Simulation summary

1. TeO2 in Fdd2, carbon-on-oxygen substitution: r²SCAN with HSE06 band edges unpaired-spin count for q = +4 0.00, unpaired-spin count for q = +3 1, unpaired-spin count for q = +2 0.00, unpaired-spin count for q = 0 0.00, unpaired-spin count for q = -2 0.00
2. bixbyite Sc2O3, chlorine-on-oxygen substitution: r²SCAN with HSE06 band edges unpaired-spin count for q = +1 0.00, unpaired-spin count for q = 0 1, unpaired-spin count for q = -1 0.00
3. Zn2VN3 in Cmc21, nickel-on-zinc substitution: r²SCAN with HSE06 band edges (remark: further charges may be stable) unpaired-spin count for q = +1 3, unpaired-spin count for q = 0 2, unpaired-spin count for q = -1 1
4. Sr2GaSbO6 in I4/m, O vacancy, site 4e at 0 0 0.25: r²SCAN with HSE06 band edges (remark: further charges may be stable) unpaired-spin count for q = +2 0.00, unpaired-spin count for q = +1 1, unpaired-spin count for q = 0 0.00
5. RbSn2(PO4)3 in R-3, N on O's site, site 18f at 0.09 0.86 0.7: r²SCAN with HSE06 band edges unpaired-spin count for q = +1 2, unpaired-spin count for q = 0 1, unpaired-spin count for q = -1 0.00
6. Ca2SnO4 in Imma, antimony-on-tin substitution: r²SCAN with HSE06 band edges (remark: further charges may be stable) unpaired-spin count for q = +1 0.00, unpaired-spin count for q = 0 1
7. Ba4O3 in P-43m, carbon-on-oxygen substitution: r²SCAN+rVV10 with HSE06 band edges unpaired-spin count for q = 0 2, unpaired-spin count for q = -1 1, unpaired-spin count for q = -2 0.00
8. Rb2AgNbS4 in Fddd, Nb on Ag's site: r²SCAN+rVV10 with HSE06 band edges unpaired-spin count for q = +1 1, unpaired-spin count for q = 0 0.00, unpaired-spin count for q = -1 1
9. In2AlSb3 in I-4m2, antimony-on-indium antisite defect: r²SCAN+rVV10 with HSE06 band edges unpaired-spin count for q = +2 0.00, unpaired-spin count for q = +1 1, unpaired-spin count for q = 0 0.00
10. C6H5Cl2NaO4S in P21/c, carbon monovacancy, crystallographic site 4e, x/a = 0.42, y/b = 0.07, z/c = 0.75: r²SCAN+rVV10 with HSE06 band edges (remark: further charges may be stable) unpaired-spin count for q = +1 1, unpaired-spin count for q = 0 0.00
11. MoTe2 in P-6m2, fluorine-on-tellurium substitution, Wyckoff position 2h (1/3, 2/3, 0.08): r²SCAN+rVV10 with HSE06 band edges unpaired-spin count for q = +1 0.00, unpaired-spin count for q = 0 1
12. SiSe2 in P21/c, Se on Si's site, site 4e at 0.12 0.06 0.12: r²SCAN+rVV10 with HSE06 band edges (remark: further charges may be stable) unpaired-spin count for q = +2 0.00, unpaired-spin count for q = 0 0.00, unpaired-spin count for q = -1 1, unpaired-spin count for q = -2 0.00
13. Ba3(BO3)As in P63/mmc, boron monovacancy: r²SCAN with HSE06 band edges (remark: further charges may be stable) unpaired-spin count for q = -1 0.00, unpaired-spin count for q = -2 1, unpaired-spin count for q = -3 0.00
14. half-Heusler ZrRhSb, rhodium monovacancy: r²SCAN with HSE06 band edges unpaired-spin count for q = +1 0.00, unpaired-spin count for q = 0 1, unpaired-spin count for q = -1 2, unpaired-spin count for q = -2 1, unpaired-spin count for q = -3 0.00
15. WO3 in P21/c, tin-on-tungsten substitution: r²SCAN with HSE06 band edges unpaired-spin count for q = +2 0.00, unpaired-spin count for q = +1 1, unpaired-spin count for q = 0 0.00, unpaired-spin count for q = -1 1, unpaired-spin count for q = -2 0.00
16. Na2BeB2O5 in C2/c, Ce on Na's site: r²SCAN with HSE06 band edges unpaired-spin count for q = +3 0.00, unpaired-spin count for q = +2 1, unpaired-spin count for q = +1 2, unpaired-spin count for q = 0 1, unpaired-spin count for q = -1 2, unpaired-spin count for q = -2 1
17. orthorhombic SiAs2 in Pbam, Si vacancy, site 4h at 0.19 0.76 0.5: r²SCAN+rVV10 with HSE06 band edges (remark: further charges may be stable) unpaired-spin count for q = 0 0.00, unpaired-spin count for q = -1 1, unpaired-spin count for q = -2 0.00
18. Ca2Ge3O8 in C2/m, interstitial germanium: r²SCAN with HSE06 band edges (remark: further charges may be stable) unpaired-spin count for q = +4 0.00, unpaired-spin count for q = +2 0.00, unpaired-spin count for q = +1 1, unpaired-spin count for q = -2 0.00
19. Sr2ZnBiP in P21/m, lanthanum-on-strontium substitution, crystallographic site 2e, x/a = 0.23, y/b = 0.25, z/c = 0.97: r²SCAN+rVV10 with HSE06 band edges unpaired-spin count for q = +1 0.00, unpaired-spin count for q = 0 1
20. β-NaFeO2-type MgSiN2, silicon-on-nitrogen antisite defect, 4a site at (0.11, 0.16, 0.42): r²SCAN with HSE06 band edges (remark: further charges may be stable) unpaired-spin count for q = +3 0.00, unpaired-spin count for q = +2 1, unpaired-spin count for q = +1 0.00, unpaired-spin count for q = 0 1, unpaired-spin count for q = -1 0.00
21. Sr3GeO5 in P4/ncc, fluorine-on-oxygen substitution, 4c lattice site at (0.25, 0.25, 0.29) in reduced coordinates: r²SCAN with HSE06 band edges unpaired-spin count for q = +1 0.00, unpaired-spin count for q = 0 1, unpaired-spin count for q = -1 0.00
22. anatase TiO2 in I41/amd, interstitial Ni: r²SCAN with HSE06 band edges unpaired-spin count for q = +4 2, unpaired-spin count for q = +3 1, unpaired-spin count for q = +1 1
23. Cu2Ga2SeS3 in C2, copper-on-gallium antisite defect: r²SCAN with HSE06 band edges (remark: further charges may be stable) unpaired-spin count for q = -1 1, unpaired-spin count for q = -2 0.00
24. beta-Si3N4, gallium-on-silicon substitution: r²SCAN with HSE06 band edges (remark: further charges may be stable) unpaired-spin count for q = 0 1, unpaired-spin count for q = -1 0.00